Zn4P6N12Te (I-43m), at 600 K by DFT-r2SCAN -> monoisotopic lattice thermal conductivity 9.4 W/m·K, isochoric volumetric heat capacity 2.81 MJ/(m³ K), heat-capacity-weighted anharmonic phonon linewidth as a percentage of frequency 1.5, third-order anharmonic force in classically sampled thermal configurations as a percent of the harmonic force 17